Computed values

Calculations on the Mössbauer signal from 121Sb nuclei in Y4SbPTe2 in P2/m with r²SCAN+rVV10 yield a Sb Mössbauer shift δ (w.r.t. InSb) of 1.67 mm/s, an e²qQ for Sb of -0.46 mm/s, a V_zz at the Sb nucleus of 1.06 ×10²¹ V/m² and an EFG asymmetry (Sb) of 0.60.
With HSE12s, we obtain for La2Ir2RhHg in C2/m a mean density of states in a window of roughly ±0.4 eV centred on E_F of 0.534 states/eV per atom and an enthalpy of mixing ΔH_mix from the R-3m end members La2Rh3Hg and La2Ir3Hg of 0.468 meV/atom.
With DFT (r2SCAN), we obtain for Zn hopping between interstitial positions in hafnium silicate in I4_1/amd (zircon-type, q=+2) a migration barrier height along [0 0 1] of 0.04 eV and an activation barrier for 3D migration (upper bound) of 2.15 eV.
Calculations on AuPd3Cr in C2/c with DFT (r2SCAN) yield a log-log slope of magnetic moment versus volume of 0.54.
Calculations on Sr vacancy in Sr9Cu2Zn4O14 in C2/m (site 4i at 0.19 0 0.07, in the growth that favours it most) with r²SCAN with HSE06 band edges (remark: further charges may be stable) yield a formation energy in the -1 charge state with the Fermi level at the valence band maximum of 4.12 eV and a formation energy in the -2 charge state with the Fermi level at the valence band maximum of 5.54 eV.
With DFT (r2SCAN), we obtain for InPt2Sr6 in Immm an average Bader volume of Sr of 25.7 Å^3, an average Bader volume of Pt of 42.7 Å^3 and an average Bader volume of In of 62.3 Å^3.
With r²SCAN with spin–orbit coupling, we obtain for C15H12N2O3 in P21 an energy separation of the spin-split valence bands of 0.00 meV and a spin-orbit-induced spin splitting in the conduction band of 0.00 meV.
Calculations on Al2Pt9Mn in P4/mmm with DFT (r2SCAN) yield a V_zz at the Mn nucleus of 0.10 ×10²¹ V/m², an EFG asymmetry (Mn) of 0.00, a magnitude of the Mn quadrupole coupling constant of 0.836 MHz, a highest pure quadrupole resonance frequency of manganese of 0.251 MHz, a V_zz at the Al nucleus of -0.08 ×10²¹ V/m² and an EFG asymmetry (Al) of 0.00.
Calculations on SnTeSe in Pmn2_1 with DFT (r2SCAN) yield a calculated energy band gap of 0.00 eV.
Calculations on Au2Pt7Ba3 in R-3m with DFT (r2SCAN) yield a volume per atom of 20.8 A^3/atom.
With hybrid DFT (HSE06), we obtain for normal spinel magnesium orthostannate a calculated direct gap E_g^dir of 3.77 eV, a calculated electronic band gap E_g with SOC included of 3.76 eV and a calculated minimum direct band gap with spin-orbit coupling of 3.76 eV.
Calculations on Sn2ZnSiO5 in P2_12_12_1 with r²SCAN+rVV10 yield a ρ of 4.95 g cm⁻³, a decomposition energy ΔE_d (compound minus competing phases) of 84 meV/atom and an E_coh of 5.04 eV per atom.
With r²SCAN+rVV10, we obtain for CuAlP2Se6 in R3 an electron effective mass in the ab plane of 0.15 m_0 and a m_e* along c of 1.7 m_0.
Calculations on the (1 0 2) surface plane of famatinite-type Ga3InP4 with DFT (r2SCAN) yield a surface ionisation energy of 5.52 eV.
Calculations on Ge3SeTe2 in Immm with PET-OMat-S (machine-learned potential) yield a formation enthalpy of -0.11 eV per atom.
Calculations on MgGeS2 in P4/mmm with vdW-DF-cx yield an isotropic shear modulus μ (Hill approximation) of 48.58 GPa, a Hill-averaged Young's modulus of 118.2 GPa, an elastic constant C11 of 136.2 GPa, an elastic constant C12 of 56.73 GPa, an elastic constant C13 of 17.26 GPa and an elastic constant C33 of 169.9 GPa.